Calculated properties

Task: estimate the DFT (r2SCAN) result for Hf2SiP3 [P-4m2, No. 115].
Answer: Si–P nearest-neighbor distance 2.48 Å and Hf–P nearest-neighbor distance 2.66 Å

Task: estimate the TASK result for Ag2ZnGeTe4 [I-42m, No. 121].
Answer: density of states within about 0.4 eV of the Fermi energy 0.073 states/eV per atom

Q: What does DFT (r2SCAN) give for a (111) slab of CrMoO4 [Cmm2, No. 35] (half a plane of Cr termination above O and MoO)?
A: The offset of occupied surface levels above the VB edge is 0.65 eV and the isotropic surface stress f (tensile positive) is -0.8 N/m.

Q: What does DFT-PBEsol give for ordered Sn0.5Ge0.125Si0.375 [R3m, No. 160] (+2.25% shear strain between [1-100] and [0001])?
A: The lowest Γ-point phonon frequency excluding acoustic modes (imaginary reported as negative) is 26.78 cm-1.

Q: What does r2SCAN+rVV10 give for a (001)-oriented film of ReTe2 (about 13 Å thick)?
A: The density of states within about 0.2 eV of the Fermi energy is 0.511 states/eV per atom.

Q: What does DFT (r2SCAN) give for Ta2Nb2Ru [I4/mmm, No. 139]?
A: The elastic stiffness C11 is 347 GPa, the elastic stiffness C12 is 174 GPa, the elastic stiffness C13 is 147 GPa, the elastic stiffness C33 is 345 GPa, the elastic stiffness C44 is 77.9 GPa and the elastic stiffness C66 is 72.2 GPa.

Task: estimate the DFT (r2SCAN) result for TaSb3O8 [Pc, No. 7].
Answer: E_above_hull 0.0 meV/atom, E_coh 5.15 eV per atom, mass density 7.00 g/cm^3 and formation enthalpy with spin-orbit coupling -1.950 eV per atom

Q: What does DFT-PBEsol give for Fe4ZnGa [C2/m, No. 12] (spins up-up-down)?
A: The magnetic moment per atom is 0.5 μ_B/atom.

Q: What does DFT (r2SCAN) give for Rh2Pt [P-3m1]?
A: The ρλ product along the least favorable axis is 4.49 ×10⁻¹⁶ Ω m².

Q: What does DFT (r2SCAN) give for Zr4PdGa [I422, No. 97]?
A: The elastic shear modulus is 16.8 GPa, the E-modulus is 48.2 GPa, the Poisson ratio (ν) is 0.43, the mass density is 7.41 g/cm^3, the bulk modulus B is 119 GPa and the universal elastic anisotropy index is 14.

Task: estimate the r2SCAN with HSE06 band edges result for the point defect V_O in cubic BaZrO3 (in the growth that favours it most) (remark: further charges may be stable).
Answer: defect formation enthalpy with the Fermi energy at midgap -1.89 eV

Q: What does HSE06 + spin-orbit coupling give for ZnIn2SnSb4 [I-42m, No. 121]?
A: The intrinsic a-axis conductivity per unit relaxation time (σa/τ) at T = 300 K is 0.012 ×10¹⁸ per Ω m s, the intrinsic a-axis conductivity per unit relaxation time (σa/τ) at T = 600 K is 0.22 ×10¹⁸ per Ω m s, the intrinsic a-axis conductivity per unit relaxation time (σa/τ) at T = 900 K is 0.75 ×10¹⁸ per Ω m s, the c-axis electrical conductivity per relaxation time σ/τ of the undoped material at 300 K is 0.011 ×10¹⁸ per Ω m s, the c-axis electrical conductivity per relaxation time σ/τ of the undoped material at 600 K is 0.20 ×10¹⁸ per Ω m s and the c-axis electrical conductivity per relaxation time σ/τ of the undoped material at 900 K is 0.67 ×10¹⁸ per Ω m s.

Q: What does DFT (r2SCAN) give for TiPt8 [I4/mmm, No. 139] (-3% uniaxial strain along [110], other dimensions held)?
A: The calculated bandgap energy is 0.0 eV.

Task: estimate the DFT (r2SCAN) result for LaRhPtSn2 [P4/nmm, No. 129].
Answer: La 5d PDOS per atom integrated over occupied states 2.0, La 5d-band center vs. EF (occupied states) -2.51 eV, La 4f PDOS per atom integrated over occupied states 0.2, La 4f-band center vs. EF (occupied states) -1.88 eV, Rh 4d PDOS per atom integrated over occupied states 8.4 and Rh 4d-band center vs. EF (occupied states) -2.54 eV

Q: What does DFT (r2SCAN) give for CmP3O9 [C2221]?
A: The E_above_hull is 0.0 meV/atom, the E_coh is 5.71 eV per atom, the mass density is 4.62 g/cm^3, the total magnetization is 0.00 μB per formula unit and the formation enthalpy with spin-orbit coupling is -2.658 eV per atom.

Q: What does DFT (r2SCAN) give for BaMo3O10 [P2_1/c, No. 14]?
A: The Pugh's ratio B/G is 1.65, the speed of sound (longitudinal) is 4.28 km s⁻¹, the S-wave velocity VS is 2.48 km s⁻¹, the average speed of sound is 2.75 km s⁻¹, the θD is 341 K and the κL,min is 0.89 W/(m·K).

Q: What does DFT (r2SCAN) give for Sr8Ga2Ge [C2/m, No. 12]?
A: The elastic stiffness C46 is 1.4 GPa.

Q: What does DFT (r2SCAN) give for HfTi8 [I4/mmm, No. 139]?
A: The wavelength at the reflectance minimum is 510 nm and the reflectivity at the dip is 48 %.

Task: estimate the DFT (r2SCAN) result for Mo2GaC MAX phase [P63/mmc].
Answer: rms displacement of Mo along c at 298 K 0.064 Å, root-mean-square displacement of molybdenum perpendicular to the c axis at 298 K 0.059 Å, rms displacement of Ga along c at 298 K 0.059 Å, root-mean-square displacement of gallium perpendicular to the c axis at 298 K 0.093 Å, rms displacement of C along c at 298 K 0.077 Å and root-mean-square displacement of carbon perpendicular to the c axis at 298 K 0.064 Å

Task: estimate the PET-OMAD-S (machine-learned potential) result for hexagonal Ni3N (-1.2% biaxial strain in the (10-10) plane).
Answer: mean atomic volume 9 Å3/atom

Task: estimate the DFT (r2SCAN) result for Sc5IrAu2 [Pbam].
Answer: ρλ product along the least favorable axis 48.0 ×10⁻¹⁶ Ω m²

Task: estimate the DFT (r2SCAN) result for the (110) surface of BeP2O6 [C2221] (ending in O over O, P, O and BePO, from the bulk band edges).
Answer: surface ionisation energy 10.8 eV

Task: estimate the DFT (r2SCAN) result for Y2Ir3Al9 [Cmcm].
Answer: interband contribution to ε2 at 0.5 eV 30, interband contribution to ε2 at 0.75 eV 22, interband contribution to ε2 at 1 eV 14, interband contribution to ε2 at 1.25 eV 7.2, interband contribution to ε2 at 1.5 eV 9.0 and interband contribution to ε2 at 2 eV 15

Q: What does DFT (LDA) give for Hf3Fe [P4/mmm, No. 123]?
A: The calculated bandgap energy is 0.0 eV.

Q: What does DFT-PBEsol give for RuRh2Pd [P4/mmm, No. 123]?
A: The ΔEf is 0.0 eV per atom.

Q: What does DFT (r2SCAN) give for RbNaO [P4/nmm] (at 300 K)?
A: The median phonon group velocity (heat-carrying modes, κ_max direction) is 1.8 km s⁻¹ and the median τ of heat-carrying phonons along the κ_max direction is 1.1 ps.

Task: estimate the HSE06 + spin-orbit coupling result for electron transport in Ca5Mo2N7 [P-1, No. 2].
Answer: 900 K Seebeck coefficient when doped to 1e+18 carriers per cubic centimeter -756 uV/K, 900 K Seebeck coefficient when doped to 1e+19 carriers per cubic centimeter -558 uV/K, 900 K Seebeck coefficient when doped to 1e+20 carriers per cubic centimeter -360 uV/K and 900 K Seebeck coefficient when doped to 1e+21 carriers per cubic centimeter -164 uV/K

Task: estimate the optB88-vdW result for CdSnAsSb [R3m, No. 160] (on the lattice of ZnSnAsSb).
Answer: density of states within about 0.2 eV of the Fermi energy 0.086 states/eV per atom

Q: What does DFT (r2SCAN) give for the CdS (0001)–Cu interface?
A: The interfacial energy is 0.84 J m-2.

Task: estimate the r2SCAN+U shifted to the HSE06 gap result for KGdCoO3 [Cmcm, No. 63].
Answer: long-wavelength index of refraction 1.86, ε∞ 3.47, refractive index at a wavelength of 589 nm 1.93, long-wavelength Δn 0.150, refractive-index anisotropy at 589 nm 0.214 and photon energy hν at the 1 per micron onset of direct absorption 2.40 eV

Task: estimate the r2SCAN+rVV10 with HSE06 band edges result for F-43m BeS(110) on P42/mnm SnO2(110).
Answer: valence band step from SnO2 to BeS 2.35 eV and conduction band step from SnO2 to BeS 3.58 eV

Q: What does DFT (r2SCAN) give for La2Bi4O9 [P-3c1]?
A: The ∂Eg/∂p is 1.4 meV/GPa, the calculated band-gap deformation potential dE_g/d ln V is -0.09 eV and the bulk modulus B is 64.6 GPa.